Computed values

Formula & Space group & Functional & Remark & Result \\
\hline
monoclinic Zn2NiTa2O8 & C2/c, no. 15 & DFT (r2SCAN) & the magnetic order is undecided & net magnetic moment 0.15 μB/atom \\
trigonal Hf2TaSe6 & P-31m, no. 162 & r2SCAN+rVV10 & - & bulk modulus 39 GPa \\